First-principles data

Within r²SCAN+rVV10, P4 Rb6 Tc1 (P6₃mc) is found to have an E_hull of 0.0 meV/atom, a cohesive energy of 2.81 eV/atom, an electronic DOS g(E_F) of 0.36 per eV per atom, an unenhanced Sommerfeld coefficient γ of 9.2 mJ/(mol K²) and a D_calc of 3.22 g/cm^3. Within PBEsol+DMFT, RuIr4 (I4/m) is found to have an electronic heat capacity coefficient of 11.125 mJ/(mol K²). Within r²SCAN, O6 Pt1 Ru1 Sr1 (P312) is found to have a phonon entropy S_ph(50 K) of 18.0 J/(mol K), a phonon entropy S_ph(100 K) of 54.9 J/(mol K), a phonon entropy S_ph(200 K) of 128.7 J/(mol K), a phonon entropy S_ph(298 K) of 190.8 J/(mol K), a phonon entropy S_ph(600 K) of 326.7 J/(mol K) and a phonon entropy S_ph(1000 K) of 436.5 J/(mol K). Within r²SCAN, quasi-harmonic to first order, at constant pressure, with the electrons' part, if any, B4 Cr3 (Immm) is found to have a r2SCAN-calculated heat capacity Cp at room temperature of 118.3 J/(mol K). ε-Fe2N-type W₂C was studied in r²SCAN, where its E_hull equals 127 meV/atom, its cohesive energy equals 7.84 eV/atom, its electronic DOS g(E_F) equals 0.54 per eV per atom, its unenhanced Sommerfeld coefficient γ equals 3.84 mJ/(mol K²), its D_calc equals 16.85 g/cm^3 and its formation energy per atom including spin-orbit coupling equals 0.030 eV/atom. In the lab, W2C (P-3m1) shows a formation enthalpy of -26.4 kJ/mol (298 K). In the lab, W2C (hexagonal) shows a cohesive energy of 8.44 eV per atom (atomization energy from thermochemical data at 298 K) and a density of 17.15 g/cm³ (X-ray). Within r²SCAN, Cu1 Rh1 Se4 Sn1 (Imma) is found to have a phonon entropy S_ph(50 K) of 25.2 J/(mol K), a phonon entropy S_ph(100 K) of 82.6 J/(mol K), a phonon entropy S_ph(200 K) of 177.8 J/(mol K), a phonon entropy S_ph(298 K) of 242.2 J/(mol K), a phonon entropy S_ph(600 K) of 360.5 J/(mol K) and a phonon entropy S_ph(1000 K) of 449.4 J/(mol K). Within r²SCAN, Hf1 Zn3 Zr1 (Cmcm) is found to have an E_hull of 29 meV/atom, a cohesive energy of 3.59 eV/atom, an electronic DOS g(E_F) of 0.70 per eV per atom, an unenhanced Sommerfeld coefficient γ of 8.25 mJ/(mol K²), a D_calc of 8.85 g/cm^3 and a formation energy per atom including spin-orbit coupling of -0.295 eV/atom. Al2 Au3 Sr3 (Cmcm) was studied in r²SCAN, where its E_hull equals 32 meV/atom, its cohesive energy equals 3.54 eV/atom, its electronic DOS g(E_F) equals 0.45 per eV per atom, its unenhanced Sommerfeld coefficient γ equals 8.48 mJ/(mol K²), its D_calc equals 7.31 g/cm^3 and its formation energy per atom including spin-orbit coupling equals -0.704 eV/atom. Within r²SCAN, Ca2Cu5Al5 (Pmmm) is found to have an E_hull of 6 meV/atom, a cohesive energy of 3.80 eV/atom, an electronic DOS g(E_F) of 0.36 per eV per atom, an unenhanced Sommerfeld coefficient γ of 10.1 mJ/(mol K²) and a D_calc of 4.48 g/cm^3. Within r²SCAN, Mg2 Rh3 Zr1 (P4/mmm) is found to have an E_hull of 43 meV/atom, a cohesive energy of 4.96 eV/atom, an electronic DOS g(E_F) of 0.30 per eV per atom, an unenhanced Sommerfeld coefficient γ of 4.26 mJ/(mol K²) and a D_calc of 7.84 g/cm^3. ZrVP (Pnma) was studied in r²SCAN, where its E_hull equals 0.0 meV/atom, its cohesive energy equals 5.80 eV/atom, its electronic DOS g(E_F) equals 0.44 per eV per atom, its unenhanced Sommerfeld coefficient γ equals 3.12 mJ/(mol K²) and its D_calc equals 6.27 g/cm^3. Heusler TiCo₂Si was studied in PBEsol+DMFT, where its electronic heat capacity coefficient equals 20.312 mJ/(mol K²). Within r²SCAN, Ca1 Hf1 Rh1 (P4/nmm) is found to have an E_hull of 87 meV/atom, a cohesive energy of 5.17 eV/atom, an electronic DOS g(E_F) of 0.98 per eV per atom, an unenhanced Sommerfeld coefficient γ of 6.93 mJ/(mol K²), a D_calc of 7.26 g/cm^3 and a formation energy per atom including spin-orbit coupling of -0.546 eV/atom. Within PBEsol+DMFT, a slab cut parallel to the (001) plane of Ni1 Pt1 (thickness of about 8 Å, with substitution of the outermost Ni by Ru) is found to have an electronic heat capacity coefficient of 12.924 mJ/(mol K²). Al1 C1 Hf1 Sc2 (P4/mmm) was studied in r²SCAN, where its E_hull equals 31 meV/atom, its cohesive energy equals 5.78 eV/atom, its electronic DOS g(E_F) equals 0.37 per eV per atom, its unenhanced Sommerfeld coefficient γ equals 4.35 mJ/(mol K²), its D_calc equals 5.71 g/cm^3 and its formation energy per atom including spin-orbit coupling equals -0.659 eV/atom. La1 Ni6 Sn6 (Immm) was studied in r²SCAN, where its E_hull equals 137 meV/atom, its cohesive energy equals 4.19 eV/atom, its electronic DOS g(E_F) equals 0.47 per eV per atom, its unenhanced Sommerfeld coefficient γ equals 14.6 mJ/(mol K²), its D_calc equals 8.98 g/cm^3 and its formation energy per atom including spin-orbit coupling equals -0.231 eV/atom.